{"formula": "As1 S12 Sb7", "sg": "Pm", "xc": "PBE+D3(BJ)", "conventional cell volume (Z = 1) [Å³]": 463.1, "volume per atom [Å³]": 23.16}
{"formula": "Ce1 Cl1 Mo1 O4", "sg": "Pc", "xc": "HSE06", "unit cell volume (Z = 4) [Å³]": 444.9}
{"formula": "Co1 P1 Re1", "sg": "Pnma", "xc": "PBE", "cell volume [Å³]": 143.2, "number of atoms in the cell": 12}
{"formula": "AgSe3I", "sg": "Pmna", "xc": "r²SCAN+rVV10", "unit cell volume (20 atoms) [Å³]": 570.0, "volume per atom [Å³]": 28.50}
{"formula": "Y2CrN", "sg": "R-3m", "xc": "SevenNet-l3i5 (machine-learned potential)", "unit cell volume (hexagonal axes, 12 atoms) [Å³]": 242.8}
{"formula": "In1 O6 Pb2 V1", "sg": "P4/mmm", "xc": "r2SCAN", "unit cell volume [Å³]": 130.7, "number of formula units Z": 1, "volume per atom [Å³]": 13.07}
{"formula": "Mo5 Ti1", "sg": "Cmmm", "xc": "vdW-DF3-opt2", "cell volume [Å³]": 185.4, "number of formula units Z": 2}
{"formula": "Au1 Co4 In1 Se8", "sg": "F4̄3m", "xc": "MACE-MPA-0 (machine-learned potential)", "volume of the unit cell [Å³]": 1125, "number of atoms in the cell": 56, "volume per atom [Å³]": 20.09}